Calculated properties

[r²SCAN] V8Mo4Cr in C2/m, #12: wavelength of the reflectance dip = 400 nm, R_min at the reflectivity dip = 55 %
[r²SCAN] Ba3Ag3Zn8 in Immm: wavelength of the reflectance dip = 510 nm, R_min at the reflectivity dip = 52 %
[r²SCAN] Mg4RuIrSi2 in P-6m2, #187: wavelength of the reflectance dip = 620 nm, R_min at the reflectivity dip = 46 %
[r²SCAN] LiGe in I41/amd: wavelength of the reflectance dip = 520 nm, R_min at the reflectivity dip = 54 %
[r²SCAN] SrAlSi in I4_1md, #109: wavelength of the reflectance dip = 490 nm, R_min at the reflectivity dip = 35 %
[r²SCAN] MgRhTe in F-43m, #216: wavelength of the reflectance dip = 700 nm, R_min at the reflectivity dip = 22 %
[r²SCAN] CaRhAl4Si2 in P4/mmm, #123: wavelength of the reflectance dip = 430 nm, R_min at the reflectivity dip = 50 %
[r²SCAN] WCo7 in Fm-3m: wavelength of the reflectance dip = 390 nm, R_min at the reflectivity dip = 63 %
[r²SCAN] MgVCo2 in P4/mmm: wavelength of the reflectance dip = 510 nm, R_min at the reflectivity dip = 53 %
[r²SCAN+rVV10] La3NSe2 in C2/c, #15: wavelength of the reflectance dip = 620 nm, R_min at the reflectivity dip = 10 %